Task: estimate the DFT-r2SCAN result for the (100) surface of MgO$_2$Zn in P4/nmm (t$_{film}$ = 9.0 Å).
Answer: surface energy σ 2.06 J m-2

Q: What does HISS give for the (110) surface of In$_3$Se$_4$ in C2/m (t$_{film}$ = 11.4 Å) (remark: doubtful: it includes the strain energy of another functional's geometry)?
A: The surface energy σ is 0.19 J m-2.

Q: What does DFT (LDA) give for the (11$\bar{2}$0) surface of BeSe$_2$TeZn$_2$ in P3m1 (t$_{film}$ = 9.9 Å) (remark: doubtful: it includes the strain energy of another functional's geometry)?
A: The surface energy σ is 0.53 J m-2.

Task: estimate the DFT-r2SCAN result for the (310) surface of Zr4TaAl3 in I4/mcm.
Answer: surface energy σ 1.98 J m-2